{"formula": "NbMnP", "sg": "Pnma", "xc": "r2SCAN meta-GGA", "total magnetic moment [μB per formula unit]": 0.00}
{"formula": "Si3C5", "sg": "I-42m", "xc": "r2SCAN meta-GGA", "total magnetic moment [μB per formula unit]": 0.00}
{"formula": "TiVS₂Se₂", "sg": "P6̄m2, #187", "xc": "HSE06 hybrid DFT", "remark": "another spin order may be lower", "total magnetic moment [μB per formula unit]": 1.04}
{"formula": "GdRuSi2", "sg": "P21/m", "xc": "r2SCAN meta-GGA", "total magnetic moment [μB per formula unit]": 0.00}